We ran r²SCAN+U on tetragonal Ni2TeO6 [P42/mnm] and found that its resistivity times mean free path along worst axis is 89.0 ×10⁻¹⁶ Ω m² and its spin polarisation of current is 100 %.
When tetragonal La3In [I4/mmm] is calculated with r2SCAN, the resistivity times mean free path along worst axis is 14.6 ×10⁻¹⁶ Ω m² and the spin polarisation of current is 9 %.
We ran r2SCAN on LaRh2Ga3 [Cmcm] and found that its resistivity times mean free path along worst axis is 18.0 ×10⁻¹⁶ Ω m².
When tetragonal Sc2ZrAuN [P4/mmm] is calculated with r2SCAN, the resistivity times mean free path along worst axis is 21.1 ×10⁻¹⁶ Ω m².